DFT-r2SCAN predicts that NiAs-type IrSn (biaxial ε_∥ = +1%, (112̄0) plane) has a frequency of the lowest Γ-point optical mode (negative values denote imaginary frequencies) of 99.63 cm-1.
DFT-PBEsol predicts that IrO2 (space group P42/mnm) (-2% uniaxial strain along [100]) has a frequency of the lowest Γ-point optical mode (negative values denote imaginary frequencies) of 176.8 cm-1.
DFT-PBEsol predicts that Ir₂Zn₃ (space group P3̄m1, #164) has a frequency of the lowest Γ-point optical mode (negative values denote imaginary frequencies) of 92.99 cm-1.
DFT-PBEsol gives rubidium tetrafluoroaluminate (space group P4/mmm, #123) a frequency of the lowest Γ-point optical mode (negative values denote imaginary frequencies) of 72.92 cm-1.
PET-OMat-S (machine-learned potential) predicts that GaAl₃PAs₃ (space group Cm, #8) (same cell size and shape as GaAl₃PSb₃) has a frequency of the lowest Γ-point optical mode (negative values denote imaginary frequencies) of 76.66 cm-1.
vdW-DF3-opt1 gives SbS (space group P3̄m1, #164) (shear strain of +2.25% between the [112̄0] and [0001] directions) a frequency of the lowest Γ-point optical mode (negative values denote imaginary frequencies) of 18.37 cm-1.
HSE12s gives B₅PAs₂Sb₂ (space group Imm2, #44) a frequency of the lowest Γ-point optical mode (negative values denote imaginary frequencies) of 104.4 cm-1.
DFT-HSE06 gives Cs3ClBr2 (space group P-3m1) a frequency of the lowest Γ-point optical mode (negative values denote imaginary frequencies) of 35.26 cm-1.
SevenNet-0 (machine-learned potential) gives stannite-type CuMn2InSe4 (space group I-42m) (-1.5% biaxial strain in the (001) plane) a frequency of the lowest Γ-point optical mode (negative values denote imaginary frequencies) of 51.35 cm-1.
DFT-HSE06 predicts that W₂MoSiC₄ (space group P3m1, #156) has a frequency of the lowest Γ-point optical mode (negative values denote imaginary frequencies) of 37.46 cm-1.
rVV10 predicts that HfMo₄Se₁₀ (space group P3̄m1, #164) has a frequency of the lowest Γ-point optical mode (negative values denote imaginary frequencies) of 15.37 cm-1.
When SiO2 (amorphous) is measured, the electronic permittivity is 2.15 (high-frequency dielectric constant) and the refractive index is 1.46 (infrared). DFT-PBEsol predicts that silica (space group Ibam, #72) has a frequency of the lowest Γ-point optical mode (negative values denote imaginary frequencies) of -41.18 cm-1, a mean high-frequency relative permittivity of 2.423 and an isotropically averaged refractive index n(λ → ∞) of 1.556.